crystal  space group  functional  result
molybdenum oxydichloride  Immm, #71  r²SCAN+rVV10  unit cell volume 155.0 Å³; number of atoms in the cell 8
CdZnLi₂Rb₂Se₄  C222, #21  HSE06 hybrid DFT  conventional cell volume 522.5 Å³; number of formula units Z 2; volume per atom 26.12 Å³
AlInBr6  C2  PET-OMat-S+D3(BJ) (machine-learned potential)  volume of the conventional unit cell (16 atoms) 470.6 Å³
zeta-vanadium pentoxide  -  r²SCANh  unit cell volume (42 atoms) 519.5 Å³
Cd₂GeSiAs₄  I-42m, #121  DFT-LDA  cell volume 383.5 Å³; number of formula units Z 2
Cs4SnS4  P-43m  PET-MAD-S 1.6 (machine-learned potential)  unit cell volume (9 atoms) 345.3 Å³
Cu3Au-type Pt₃Ti  -  PET-OMat-S (machine-learned potential)  volume of the unit cell 61.40 Å³; number of atoms in the cell 4
Sc₅GeS₄  I4/m, #87  r2SCAN meta-GGA  cell volume (20 atoms) 367.4 Å³